## Ba₂Pd₁₇ (R-3m)
r2SCAN results
volume: 18 Å³/atom

## TiPd₅Sb (P4/mmm)
r2SCAN results
unscreened plasma energy of the conduction electrons: 2.30 eV
minimum unscreened plasma energy over polarizations: 1.85 eV
plasmonic quality factor −ε1/ε2 at 633 nm: 0.02
solar absorptance αs (opaque): 37 %
luminous transmittance of a 10 nm thick film: 12 %
width of the energy range where the principal components of Re ε differ in sign: 0.00 eV

## Ca₂Zn₇ (R-3m)
r2SCAN results
NN Zn–Zn separation: 2.59 Å
closest Ca–Zn contact distance: 3.12 Å

## AgSnO(PO₄) (C2/c)
r2SCAN results
Ag 4d PDOS per atom integrated over occupied states: 9.9
band center ε_4d − E_VBM of occupied Ag states: -1.20 eV
Sn 5s PDOS per atom integrated over occupied states: 0.6
band center ε_5s − E_VBM of occupied Sn states: -8.40 eV
Sn 5p PDOS per atom integrated over occupied states: 0.9
band center ε_5p − E_VBM of occupied Sn states: -6.18 eV

## La₂AlCrO₆ (C2/m)
r²SCAN+U results
closest Al–O contact distance: 1.90 Å
closest Cr–O contact distance: 1.98 Å
closest La–O contact distance: 2.43 Å

## Pt₅Hg₂Al (P4/mmm)
r2SCAN results
G: 45 GPa
E-modulus: 126 GPa

## UB₄O₈ (C2/c)
r²SCAN+U results
electron effective mass: 9.20 m_0

## ScMoC₂ (P6₃/mmc)
r2SCAN results
remark: metallic, and in good metals electrons carry most of the heat
ratio of bulk to shear moduli (K/G): 2.69
longitudinal speed of sound: 7.85 km/s
transverse sound velocity: 3.91 km/s
average sound velocity: 4.39 km/s
Debye temperature θD: 586 K
κ_min: 1.8 W/m-K

## HfTi₃O₈ (P-1)
HSE06 results
theoretical direct band gap: 4.07 eV

## rhombohedral lanthanum cobalt manganese oxide
r²SCAN+U results
electron effective mass: 1.40 m_0

## Ba2CoCuN2 (Pmmm)
HSE06 results
magnetic moment per atom: 0.0 μ_B/atom

## PtSnSe (Pca2₁), 600 K
r2SCAN results
single-grain lattice thermal conductivity κl (a axis, 100 nm grain): 3.1 W/m-K
intragrain lattice thermal conductivity along b for a grain size of 100 nm: 2.6 W/m-K
single-grain lattice thermal conductivity κl (c axis, 100 nm grain): 3.4 W/m-K

## Mg₆RhGa₂ (P-62m)
r2SCAN results
width of the energy range where the principal components of Re ε differ in sign: 0.00 eV
average interband ε₂ between 800 and 2500 nm: 56

## Zn₃Sn (P-1)
r2SCAN results
remark: metallic, and in good metals electrons carry most of the heat
ratio of bulk to shear moduli (K/G): 1.99
longitudinal speed of sound: 3.78 km/s
transverse sound velocity: 2.07 km/s
average sound velocity: 2.31 km/s
Debye temperature θD: 257 K
κ_min: 0.61 W/m-K

## Ti₃SnC (Cmcm)
r2SCAN results
C 2p PDOS per atom integrated over occupied states: 3.4
normalized first moment of the occupied C 2p projected density of states about EF: -3.60 eV

## HfNbPt₄ (C2/m)
r2SCAN results
EFG tensor eigenvalue Vzz for Hf: -2.69 ×10²¹ V/m²
Hf quadrupolar coupling magnitude: 219 MHz
highest pure quadrupole resonance frequency of hafnium: 46.8 MHz
EFG tensor eigenvalue Vzz for Nb: 1.36 ×10²¹ V/m²
ηQ(Nb): 0.43